double perovskite Ba2O6SbSc | B3PW91 | unit cell volume 557.0 Å³ | number of formula units Z 4 | volume per atom 13.93 Å³
Cd3STe4Zn2 (Cm, no. 8) | GGA-PBEsol | unit cell volume 589.2 Å³ | number of formula units Z 2
Fe4K2O7Zn2 (P4_2/mnm, no. 136) | PBE+U | unit cell volume 427.2 Å³ | number of formula units Z 2
Au2CdSn (Fm-3m, no. 225) | PET-OMat-S (machine-learned potential) | unit cell volume 340.1 Å³ | number of formula units Z 4
NdOSbTa (P4/nmm, no. 129) | SevenNet-l3i5 (machine-learned potential) | unit cell volume (Z = 2) 169.0 Å³
K2NiF4-type barium orthostannate | r²SCAN | unit cell volume 230.3 Å³ | number of atoms in the cell 14
V2SnSiH2 (Pmm2) | GGA-PBEsol | unit cell volume 66.45 Å³ | number of formula units Z 1 | volume per atom 11.08 Å³
InSnBi (R3m) | r2SCAN+rVV10 | unit cell volume (hexagonal axes, Z = 3) 277.4 Å³
HfS2 (Fd-3m) | r²SCAN | unit cell volume (48 atoms) 1112 Å³
BaO6Pt2Sr (P2_1/c, no. 14) | r²SCAN | unit cell volume 590.0 Å³ | number of formula units Z 4
Al2InNP2 (Imm2, no. 44) | HSE | unit cell volume 218.5 Å³ | number of atoms in the cell 12
Zr6RuTe2 (P-62m) | r²SCAN | unit cell volume (Z = 1) 195.2 Å³
Al2AsP (P2_1/m, no. 11) | r²SCAN | unit cell volume 179.6 Å³ | number of atoms in the cell 8
Ag2CdSeSiTe3 (Cm, no. 8) | HSE | unit cell volume 482.2 Å³ | number of formula units Z 2
O5RuW (C2/c, no. 15) | r²SCAN | unit cell volume (28 atoms) 344.9 Å³
LiN3 (R-3m) | r2SCAN+D4 | unit cell volume (hexagonal axes) 128.0 Å³ | number of formula units Z 3